First-principles data

## AlAs(100) [F-43m] on top of LaOS(201) [Cmce], coincidence cell 2
r2SCAN+rVV10 results
work of separation: 1.63 J/m²
shortest distance across: 1.75 Å
interface dipole: 2.11 eV

## TaS<sub>2</sub>(0001) [P6<sub>3</sub>/mmc] on top of NiSb<sub>2</sub>(110) [Pnnm], coincidence cell 2
r2SCAN+rVV10 results
work of separation: 0.904 J/m²
shortest distance across: 2.31 Å
contact potential: 1.35 eV

## MoP(10-10) [P-6m2] on top of HfZrO<sub>4</sub>(001) [P-1] [baddeleyite (001)], coincidence cell 2
r2SCAN+rVV10 results
remark: this method failed a lab check: work of separation
work of separation: 1.05 J/m²

## PtIn<sub>2</sub>(111) [Fm-3m] on top of MoP(10-10) [P-6m2]
r2SCAN+rVV10 results
work of separation: 1.49 J/m²
shortest distance across: 2.49 Å
contact potential: -1.14 eV

## ThCu<sub>2</sub>P<sub>2</sub>(0001) [P-3m1] on top of BaSiF<sub>6</sub>(11-20) [R-3m]
r2SCAN+rVV10 results
work of separation: 0.35 J/m²
shortest distance across: 2.30 Å
interface dipole: 0.20 eV

## Zn(0001) in contact with Al<sub>2</sub>O<sub>3</sub>(100) (β-gallia structure)
r2SCAN+rVV10 results
remark: this method failed a lab check: a work of adhesion's change between two substrates
work of separation: 0.41 J/m²
work of adhesion (at most twice the metal's surface energy): 0.41 J/m²
contact angle: 106 degrees

## Bi<sub>2</sub>Al<sub>4</sub>O<sub>9</sub>(010) [Pbam] on top of CoF<sub>2</sub>(100) [P4<sub>2</sub>/mnm]
r2SCAN+rVV10 results
work of separation: 0.629 J/m²
shortest distance across: 1.98 Å
interface dipole: -2.13 eV

## P21/m TaS3(10-1) on P63mc ZnO(10-10)
r2SCAN+rVV10 results
remark: this method failed a lab check: work of separation
work of separation: 0.574 J/m²

## GeSe(100) [Pnma] on top of HfS<sub>2</sub>(0001) [P-3m1]
r2SCAN+rVV10 results
work of separation: 0.318 J/m²
shortest distance across: 3.25 Å
interface dipole: -0.555 eV

## P213 PtAl(100) on Fm-3m MgO(100)
r2SCAN+rVV10 results
remark: this method failed a lab check: work of separation
work of separation: 0.92 J/m²

## SrNbO<sub>3</sub>(010) [Pnma] on top of MgO(100) [Fm-3m]
r2SCAN+rVV10 results
remark: this method failed a lab check: work of separation
work of separation: 2.21 J/m²

## CuAu(101) in contact with MgSiN<sub>2</sub>(010) (β-NaFeO2 type)
r2SCAN+rVV10 results
remark: this method failed its lab check
work of separation: 1.56 J/m²
work of adhesion (at most twice the metal's surface energy): 1.56 J/m²
contact angle: 84 degrees